| crystal | theory | remark | refractive index at a wavelength of 633 nm |
|---|---|---|---|
| melt-quenched amorphous Ga0.77Al0.23O1.5 | r²SCAN with HSE06's shift | a learned potential made the glass | 1.845 |
| melt-quenched amorphous B–C–N–H (30 at.% B, 39 at.% C, 11 at.% N and 20 at.% H, density 2.471 g/cm³) | r²SCAN with HSE06's shift | a learned potential made the glass; this method failed a lab check: refractive index | 2.736 |
| amorphous Zn66Sn34 oxide | r²SCAN with HSE06's shift | a learned potential made the glass | 2.096 |
| amorphous Zn74Sn19Ga7 oxide | r²SCAN with HSE06's shift | a learned potential made the glass | 2.050 |
| melt-quenched amorphous Zn0.35Sn0.23Ga0.22In0.2O1.44 | r²SCAN with HSE06's shift | a learned potential made the glass | 2.046 |
| amorphous N39Si37H24 at 2.802 g/cm³ | r²SCAN with HSE06's shift | a learned potential made the glass; this method failed a lab check: refractive index | 2.130 |
| amorphous Ga85Si15 oxide | r²SCAN with HSE06's shift | a learned potential made the glass | 1.821 |
| melt-quenched amorphous B61C27N12 (density 1.921 g/cm³) | r²SCAN with HSE06's shift | a learned potential made the glass; this method failed a lab check: refractive index | 2.653 |
| melt-quenched amorphous Si–B–H (73 at.% Si, 11 at.% B and 16 at.% H, density 2.262 g/cm³) | r²SCAN with HSE06's shift | a learned potential made the glass; this method failed a lab check: refractive index | 3.815 |
| melt-quenched amorphous Sn0.58Zn0.3In0.12O1.64 | r²SCAN with HSE06's shift | a learned potential made the glass | 2.087 |
| melt-quenched amorphous In0.58Sn0.42O1.71 | r²SCAN with HSE06's shift | a learned potential made the glass | 2.119 |
| melt-quenched amorphous C9H18O9Si64 (density 1.943 g/cm³) | r²SCAN with HSE06's shift | a learned potential made the glass; this method failed a lab check: refractive index | 3.465 |
| melt-quenched amorphous Zn0.5Sn0.29Ga0.21O1.395 | r²SCAN with HSE06's shift | a learned potential made the glass | 2.016 |
| melt-quenched amorphous In0.76Zn0.24O1.38 | r²SCAN with HSE06's shift | a learned potential made the glass | 2.162 |
| a-In$_{2}$O$_{3}$-SiO$_{2}$-SnO$_{2}$-ZnO (22.6 mol% SiO$_{2}$, 15 mol% SnO$_{2}$ and 12 mol% ZnO, balance In$_{2}$O$_{3}$) | r²SCAN with HSE06's shift | a learned potential made the glass | 2.017 |